DFT results

formula & symmetry & theory & result \\
\hline
AlAs4In4Sb & R3m & N12 & cell volume V (hexagonal axes) 845.5 Å³; number of atoms in the cell 30 \\
Fe3Rh4Si & R-3m & r²SCAN & unit cell volume (hexagonal axes, Z = 3) 315.1 Å³; volume per atom 13.13 Å³ \\
Ba3CaH4N4 & I4mm & TPSS & unit cell volume 387.7 Å³; number of formula units Z 2 \\
NiPt & R-3m & MACE-MPA-0 (machine-learned potential) & volume of the conventional unit cell (hexagonal axes) 81.60 Å³; number of atoms in the cell 6 \\
Cd3Hg2Se5 & R3m & optB88-vdW & cell volume V (hexagonal axes) 914.0 Å³; number of formula units Z 3; volume per atom 30.47 Å³ \\
GeMg2Pd2Sn3Sr2 & C2 & PET-OMat-S (machine-learned potential) & unit cell volume 491.0 Å³; number of atoms in the cell 20 \\
Sc2ZrGaO & P4/mmm & r²SCAN & unit cell volume (5 atoms) 83.05 Å³ \\
AgCu3P10Sn & R3m & HSE06 & unit cell volume (hexagonal axes, 45 atoms) 872.6 Å³; volume per atom 19.39 Å³ \\
half-Heusler TiPtGe & F-43m & mBEEF & volume of the conventional unit cell (12 atoms) 206.9 Å³; volume per atom 17.24 Å³ \\
As4MnSnZr10 & I422 & PBE & cell volume V 636.8 Å³; number of formula units Z 2 \\
C10H6CaN4O4 & I41/amd & r²SCAN+rVV10 & cell volume V (100 atoms) 1071 Å³ \\
CaO2P2Sc2Sr & Pm & HSE06 & unit cell volume 181.4 Å³; number of formula units Z 1 \\